Computed values

We ran r²SCAN on monoclinic Al3W4Ti2C3 (C2/c, no. 15) and found that its Ti 3d partial density of states at the Fermi level per eV per Ti atom is 0.57, its W 5d partial density of states at the Fermi level per eV per W atom is 0.73, its Al 3p partial density of states at the Fermi level per eV per Al atom is 0.10 and its C 2p partial density of states at the Fermi level per eV per C atom is 0.079.
When orthorhombic SnNi2As (Pmmn, no. 59) is calculated with r²SCAN, the average volume per atom is 15.4 Å3/atom.
When the (101) surface of MnTi2O4 (I41/a) (ending in half a plane of Ti over Mn) is calculated with r2SCAN+U, the energy of occupied surface states above the valence band maximum is 0.11 eV and the isotropic surface stress f (tensile positive) is 1.3 N/m.
We ran r2SCAN+rVV10 on rhombohedral BiRbS2 (R-3m, no. 166) and found that its pressure dependence ∂νi/∂P of the highest-frequency vibration is 6.1 cm-1/GPa, its Grüneisen parameter γi of the highest-wavenumber mode is 1.05, its minimum of −∂ln ωi/∂ln V over modes with ωi ≥ 50 cm-1 is 1.04 and its B is 44 GPa.
When orthorhombic ordered Mg0.75Zn0.25O (Pmmm, no. 47) is calculated with HSE06+BSE, the n_BSE(589 nm) is 1.920.
When Cs2NpO4 (I4/mmm) is calculated with r²SCAN, the theoretical VBM–CBM gap is 1.66 eV.
When orthorhombic AlGa2P2N (Imm2, no. 44) is calculated with MACE-MPA-0 (machine-learned potential), the bulk modulus B is 96 GPa.
We ran r²SCAN on orthorhombic Zn3Ca2Si (Fmmm, no. 69) and found that its lightness in the CIE L*a*b* color space is 82, its a* coordinate in CIELAB color space is -2, its CIE b* is 10 and its CIELAB chroma is 10.
When orthorhombic GeZr2TiO8 (Cmm2, no. 35) is calculated with HSE06, the theoretical minimum direct band gap is 3.853 eV.
We ran r²SCAN on CdHg3S2Te2 (R3m) and found that its average volume per atom is 30.6 Å3/atom.
We ran r2SCAN+rVV10 on cubic HfAg3NaSe4 (P-43m, no. 215) (for T = 300 K) and found that its lattice component of thermal conductivity (κl) is 0.59 W/(m·K), its lattice thermal conductivity κl in the absence of isotopic disorder is 0.59 W/(m·K), its κL at 100 nm grain size is 0.49 W/(m·K), its lattice thermal diffusivity is 0.40 mm²/s, its isochoric heat capacity Cv is 1.47 MJ/(m³ K) and its specific-heat-weighted anharmonic phonon linewidth in percent of frequency is 6.4.
When Al replacing Fe (site 1 of 2) in monoclinic Fe2Cs6O5 (Cm, no. 8) (sublattice concentration 1/4) is calculated with rev-vdW-DF2+U, the total magnetization of the cell is 3 μB and the largest on-site spin moment is 3.603 μB.
When hexagonal Al2RuZr6 (P-62m, no. 189) is calculated with r²SCAN, the imaginary part of the interband dielectric function at 0.5 eV is 80, the imaginary part of the interband dielectric function at 0.75 eV is 49, the imaginary part of the interband dielectric function at 1 eV is 34, the imaginary part of the interband dielectric function at 1.25 eV is 26, the imaginary part of the interband dielectric function at 1.5 eV is 23 and the imaginary part of the interband dielectric function at 2 eV is 20.
We ran r²SCAN on chalcopyrite SnBeAs2 (I-42d, no. 122) (remark: signs depend on the cell's orientation) and found that its purely electronic Pockels coefficient r63 is -1.34 pm/V and its purely electronic Pockels coefficient r41 is -1.43 pm/V.
When orthorhombic Au4MgPu3 (Pmmm, no. 47) is calculated with r²SCAN, the abs(m_spin) on Pu (SOC) is 5.09 μB.
When orthorhombic IrBi2YO8 (Cmmm, no. 65) is calculated with r²SCAN, the N(EF) including spin-orbit coupling is 0.26 per eV per atom.